(100)-oriented AlTi2O5 surface [Cmcm], terminated by AlTi2O5 over AlTi2O5 | r²SCAN | tensile surface stress averaged over directions 2.1 N/m
Na8Sb2Se [Immm], 121Sb Mössbauer spectrum | r2SCAN+rVV10 | isomer shift against InSb (Sb) 1.34 mm/s | quadrupole coupling (Sb) 2.57 mm/s | field gradient Vzz (Sb) -5.86 ×10²¹ V/m² | field gradient's asymmetry (Sb) 0.04
BiTiNbO6 [P-31c] | r2SCAN shifted to the HSE06 gap | onset of direct absorption at 1 per μm 3.19 eV | theoretical onset above band gap 0.41 eV | onset of direct absorption at 10 per μm 4.05 eV | direct absorption at 589 nm 0.00 per μm | efficiency of an ideal solar cell 0.5 μm thick by direct absorption 2.4 %
Sr3Rh2Pd2Sb4 [P-3m1] | r2SCAN+rVV10 | field gradient Vzz (Rh) 1.22 ×10²¹ V/m² | field gradient's asymmetry (Rh) 0.00 | field gradient Vzz (Pd) 5.57 ×10²¹ V/m² | field gradient's asymmetry (Pd) 0.00 | quadrupole coupling size (Pd) 88.9 MHz | highest NQR line (Pd) 26.7 MHz
Zr5CuSn3 [P6_3/mcm] | r²SCAN | resistivity times mean free path along worst axis 37.8 ×10⁻¹⁶ Ω m²
CoSi4 [P3_121] | r²SCAN | elastic constant (C11) 225 GPa | elastic constant (C12) 87.4 GPa | elastic constant (C13) 68.9 GPa | elastic constant (C33) 307 GPa | elastic constant (C44) 81.6 GPa | elastic constant (C14) 2.3 GPa
HfTi5N5 [C2/m] | r²SCAN | elastic constant (C46) -3.1 GPa
monolayer GaSe on a Sc(0001) electrode | r2SCAN+rVV10 (remark: the sheet didn't stay whole) | unrelaxed work of separation 4.68 J/m² | work function of the contact 3.69 eV | change of vacuum level on adding the sheet 1.18 eV
CsBa2At5 [Immm] | r2SCAN+rVV10 | energy above hull 36 meV/atom | density 5.88 g/cm³ | formation energy with spin-orbit coupling -1.600 eV/atom
Na5Dy4Si4O16F [I-4] | r²SCAN | mean Bader charge (Na) 0.89 e | mean Bader charge (Dy) 2.25 e | mean Bader charge (Si) 3.30 e | mean Bader charge (O) -1.61 e | mean Bader charge (F) -0.85 e
RhPtSb2 [P-3m1] | r²SCAN | width of hyperbolic range 0.00 eV | mean interband ε2 from 800 to 2500 nm 29
antifluorite Be2B | B3LYP | formation energy 0.02 eV/atom; vs measured: formation enthalpy = -16.7 kcal/mol (298 K)
double perovskite Ba2CaMoO6 | r²SCAN | gap slope with pressure 12.3 meV/GPa | theoretical gap slope with log volume -1.51 eV | theoretical least direct gap slope with log volume -1.56 eV | hydrostatic bulk modulus 123 GPa
Na3Co(CO3)(PO4) [P2_1/m] | r2SCAN+U | bulk modulus 71 GPa
BaTiO3 [Amm2] | r²SCAN | mean electron effective mass 1.00 m_e; vs measured: BaTiO3 (phase not stated): electron mass = 10 m_e (smallest effective mass, slightly oxygen-deficient)
CoPO4·H2O [C2/c] | r2SCAN+U | quadrupole coupling size (H) 0.167 MHz | highest NQR line (H) 0.128 MHz | field gradient Vzz (P) -1.06 ×10²¹ V/m² | field gradient's asymmetry (P) 0.58
HfSnO4 [Cmmm], temperature: 300, mass of: Hf, mass: 72.6 | Boltzmann equation in the hybrid HSE06, with Hf's mass set to 72.6 | mean lattice thermal conductivity at 300 K by the Boltzmann equation in HSE06, with one element's mass changed 34.85 W/(m K) | lattice thermal conductivity in its best direction at 300 K by the Boltzmann equation in HSE06, with one element's mass changed 47.73 W/(m K) | lattice thermal conductivity in its worst direction at 300 K by the Boltzmann equation in HSE06, with one element's mass changed 27.36 W/(m K) | ratio of the best direction's lattice thermal conductivity to the worst's at 300 K by the Boltzmann equation in HSE06, with one element's mass changed 1.74 | mean lattice thermal conductivity with one isotope of each element at 300 K by the Boltzmann equation in HSE06, with one element's mass changed 35.69 W/(m K) | mean width of the phonons, as a share of their frequency, at 300 K by the Boltzmann equation in HSE06, with one element's mass changed 1.08 %
hexagonal MnBi(10-10)/fcc Ni(110) junction | r2SCAN+rVV10 | work of separation 2.83 J/m² | shortest distance across 2.42 Å | contact potential 0.09 eV
La2Ir4GaSn3 [P-4m2] | r²SCAN | volume 21.2 Å³/atom
Y2Ir3Al9 [Cmcm] | r²SCAN | mean Bader charge (Y) 1.57 e | mean Bader charge (Ir) -5.13 e | mean Bader charge (Al) 1.36 e
NaCaAuHgAs2 [P21/m] | r²SCAN | net magnetic moment 0.00 μB/atom
Mn3Bi2Se2 [C2/m] | r²SCAN | states at the Fermi level 0.30 per eV per atom
BaCaPd2Ga2 [P-3m1] | r²SCAN | reflectance (450 nm) 52 % | reflectance (550 nm) 68 % | reflectance (633 nm) 69 % | reflectance (650 nm) 69 %
Mg2SCl2 [P-3m1] | r2SCAN+rVV10 | electrons per atom (filled shells, S 3p) 5.5 | band centre from the valence band top (filled shells, S 3p) -1.81 eV | electrons per atom (filled shells, Cl 3p) 5.7 | band centre from the valence band top (filled shells, Cl 3p) -2.81 eV
Hf3NiRh2Al3 [P-62m] | r²SCAN | quadrupole coupling size (Ni) 13.9 MHz | highest NQR line (Ni) 6.96 MHz | field gradient Vzz (Rh) 16.5 ×10²¹ V/m² | field gradient's asymmetry (Rh) 0.00 | field gradient Vzz (Al) 1.05 ×10²¹ V/m² | field gradient's asymmetry (Al) 0.60
La2Au3Al4Si2 [Cmmm] | r²SCAN | interband ε2 (0.5 eV) 48 | interband ε2 (0.75 eV) 41 | interband ε2 (1 eV) 31 | interband ε2 (1.25 eV) 28 | interband ε2 (1.5 eV) 20 | interband ε2 (2 eV) 14
KLaS2 [R-3m], La vacancy | r2SCAN+rVV10 with HSE06 band edges (remark: further charges may be stable) | zero phonon line (electron capture at charge -2) 1.77 eV | relaxation energy (electron capture at charge -2) 0.63 eV | mean phonon energy (electron capture at charge -2) 23 meV | lower bound on the Huang Rhys factor (electron capture at charge -2) 27.7 | classical barrier to nonradiative capture (electron capture at charge -2) 0.52 eV | emission peak if radiative (electron capture at charge -2) 1.14 eV
Ba2CmF8 [C2/m] | r²SCAN | electron density of states mass 5.1 m_e | effective density of conduction states at 300 K 2.9e+20 per cm³ | distance to the conduction bottom of the other spin 2.92 eV | hole mass 8.9 m_e | hole density of states mass 4.8 m_e | effective density of valence states at 300 K 2.7e+20 per cm³
DyZn5 [P6/mmm] | r2SCAN+rVV10 | bulk modulus 97 GPa
Ba3Au3Zn8 [Immm] | r²SCAN | states at the Fermi level per eV per atom of its element (Ba 5d) 0.80 | states at the Fermi level per eV per atom of its element (Au 5d) 0.057 | states at the Fermi level per eV per atom of its element (Zn 3d) 0.007
BeO [P4_2/mnm], at 300 K | r²SCAN | lattice thermal conductivity (a) 160 W/(m K) | lattice thermal conductivity (b) 160 W/(m K) | lattice thermal conductivity (c) 300 W/(m K); vs measured: BeO (P63mc): thermal conductivity = 2.2 W/(cm K) (ceramic, 99.5% BeO); BeO (bromellite, P63mc): thermal conductivity = 370 W/(m K) (in the basal plane)
Sn3S [Pmm2] | r2SCAN+rVV10 | states at the Fermi level per eV per atom of its element (Sn 5s) 0.081 | states at the Fermi level per eV per atom of its element (Sn 5p) 0.31 | states at the Fermi level per eV per atom of its element (S 3p) 0.11